| Formula | Symmetry | Case | Functional | Volume per atom [Å³/atom] |
|---|---|---|---|---|
| Hg2Cd4STe5 | P3m1 | - | PET-OMat-S+D3(BJ) (machine-learned potential) | 33.3 |
| Sc2In2S | R-3m | - | r²SCAN | 22.6 |
| Li(NH3)2NH2 | C2221 | - | r2SCAN+rVV10 | 7.3 |
| Rh2Ti | Pnma | - | r²SCAN | 14.2 |
| Ni5Co3 | Pmm2 | - | r²SCAN | 10.6 |
| Na2SnSiO4(CO3) | P21/m | - | r²SCAN | 13.1 |
| MgNi7 | Fm-3m | under biaxial strain of +1% in the (001) plane | GGA-PBEsol | 11.0 |
| beta-SiB3 | - | - | r²SCAN | 10.2 |